DFT results

Compound; Symmetry; Theory; Remark; Result
ZnVAlO4; Imma; AM05+U; other calculations of this phase find no net moment; net moment 2.00 μB/formula unit
Sc₂MoO₆; P2/c, #13; r2SCAN+U; -; net moment 0.00 μB/formula unit
Cu₄WO₅; Pma2, #28; r²SCAN; -; net moment per formula unit 0.00 μB
Mn3Si2O10; Pnnm; r2SCAN+U; -; net magnetic moment 3.0 μB per formula unit
NiRh4Pd; P4/mmm; r²SCAN; -; total magnetic moment 3.37 μB/formula unit
NaCuPS₄; I4̄, #82; mBEEF; another spin order may be lower; magnetic moment 1.00 μB per formula unit
Gd₂TaO₅; Cm, #8; r²SCAN; the magnetic order is undecided; net magnetic moment 0.00 μB per formula unit
PdNi3; Pmmm; LDA; another spin order may be lower; total magnetic moment per formula unit 2.14 μ_B
Mn2Fe4GeGa; Amm2; HSEsol; another spin order may be lower; total spin moment per formula unit 17.04 μB
CrSn4C5; P3m1; r2SCAN+rVV10; another spin order may be lower; net magnetic moment 2.0 μB per formula unit
KLiAgSbS₄; P3₁, #144; r2SCAN+rVV10; -; net magnetic moment 0.00 μB/formula unit
Ca₃ZnNi₄(SO₄)₈; C2/m, #12; r2SCAN+U; -; net moment 0.00 μB/formula unit
NaRuF₆; P312, #149; PBEsol; another spin order may be lower; total magnetic moment per formula unit 3.00 μB
chromous oxide; P4₂/m, #84; r2SCAN+U; -; magnetic moment 1.0 μB per formula unit
MgPdIn₃; P2₁/c, #14; r2SCAN+rVV10; -; total magnetic moment 0.00 μB per formula unit
LiB₆C; Amm2, #38; r²SCAN; -; total magnetic moment 0.00 μB per formula unit
Pd2Fe2Co3; R3m; PBEsol; another spin order may be lower; total magnetic moment per formula unit 11.00 μ_B
FeRhCu2; I-4m2; HSE06; -; magnetic moment 4.24 μB/formula unit
Rb₂NbCl₅F; I4mm, #107; r2SCAN+rVV10; -; total spin moment per formula unit 0.00 μB
Ta₄Co₃Sn₄; P4̄3m, #215; r²SCAN; -; magnetic moment 0.00 μB per formula unit
Tl₂NiSnTe₄; I4̄2m, #121; LDA; -; net moment 0.13 μB/formula unit
NbV3O8; Immm; PW91; -; magnetic moment 4.00 μB per formula unit
PBrF₄; Cmcm, #63; r2SCAN+D4; -; net moment per formula unit 0.00 μB
Ce₂GeCl₂; P3̄m1, #164; rev-vdW-DF2; -; net magnetic moment 1.85 μB/formula unit